{"compound": "Cs3P2Cl9", "space_group": "P-3m1", "method": "r2SCAN+rVV10", "energy separation between the two highest valence bands [eV]": 1.47}
{"compound": "AtCaCl", "space_group": "C2/m", "method": "r2SCAN+rVV10", "area-normalized exfoliation energy [meV Å⁻²]": 10.8, "exfoliation energy [meV atom⁻¹]": 58, "monolayer IP [eV]": 6.42}
{"compound": "Ho2Te4O11", "space_group": "C2/c", "system": "at 600 K", "method": "r²SCAN", "percentage ratio of third-order to harmonic forces under classical thermal sampling": 22, "percent 4-phonon contribution to τ⁻¹ of heat-carrying phonons": 15, "coherences' conductivity κC as a percentage of total lattice thermal conductivity": 37}
{"compound": "LaPdPt2", "space_group": "R-3m", "method": "r²SCAN", "worst-axis ρ0λ [×10⁻¹⁶ Ω m²]": 28.7}
{"compound": "B3Ca4LaO10", "space_group": "Cm", "method": "r2SCAN shifted to the HSE06 gap", "589 nm refractive index for polarization 15° off the c-axis": 1.72, "refractive index along the b axis at 589 nm": 1.73, "refractive index at 589 nm in a direction 27° from the a axis": 1.75}
{"compound": "AcCsF6Mg", "space_group": "Imma", "method": "r²SCAN", "EFG Vzz (Cs) [×10²¹ V/m²]": 7.64, "Cs-site field-gradient asymmetry parameter": 0.12, "Cs quadrupolar coupling magnitude [MHz]": 0.634, "highest zero-field quadrupole resonance frequency of the Cs nuclei [MHz]": 0.136, "EFG Vzz (Mg) [×10²¹ V/m²]": 1.49, "Mg-site field-gradient asymmetry parameter": 0.03}
{"compound": "rhombohedral Al4C3", "method": "PBEsol", "theoretical Eg^dir [eV]": 1.921}
{"compound": "C9H10BrNO", "space_group": "Cc", "method": "r2SCAN+rVV10", "electron effective mass at 3° from the c axis [m₀]": 2.4, "electron effective mass along b [m₀]": 2.7, "CB effective mass me* at 3° from the a* direction [m₀]": 17}
{"compound": "Rb2Bi2PaS6", "space_group": "C2/m", "method": "r2SCAN+rVV10", "valence band edge splitting ΔEv between spin channels [eV]": 1.81, "width of the fully spin-polarized energy window above the CBM [eV]": 0.03}
{"compound": "CoIr3", "space_group": "P4/mmm", "method": "r²SCAN", "absolute local spin moment on Co including SOC [Bohr magnetons]": 1.90, "absolute local spin moment on Ir including SOC [Bohr magnetons]": 0.18, "total ms (with SOC) [μB per formula unit]": 2.03}
{"compound": "In2S3TeZn", "space_group": "P1", "system": "electrons", "method": "HSE06 with spin–orbit coupling", "maximum power factor divided by relaxation time at 300 K [×10¹⁰ W/(m K² s)]": 1.8, "maximum power factor divided by relaxation time at 600 K [×10¹⁰ W/(m K² s)]": 4.8, "maximum power factor divided by relaxation time at 900 K [×10¹⁰ W/(m K² s)]": 11}
{"compound": "Ag9In2Sn", "space_group": "P4/mmm", "method": "r²SCAN", "N(EF) [per eV per atom]": 0.29}
{"compound": "monoclinic NbTe2(20-1) surface", "space_group": "C2/m", "method": "the study of adsorption in HSE06 (starting from r2SCAN+rVV10's structures)", "H adsorption energy (HSE06) [eV]": 0.21}
{"compound": "SiS glass (atomic ratio Si:S = 18:82)", "method": "a learned potential", "mass per unit volume [g cm⁻³]": 1.749, "atomic number density [atoms/nm³]": 33.597, "mean coordination number (MCN)": 2.365}
{"compound": "BH6KMg", "space_group": "Cmcm", "method": "r²SCAN", "shear modulus G [GPa]": 6, "modulus of elasticity in tension [GPa]": 17}
{"compound": "CsBiZnSe3", "space_group": "P21/m", "method": "r2SCAN+rVV10", "energy above hull (E_hull) [meV atom⁻¹]": 21, "cohesive energy of the solid [eV atom⁻¹]": 3.07, "theoretical density [g cm⁻³]": 5.52, "formation energy with SOC [eV atom⁻¹]": -0.836}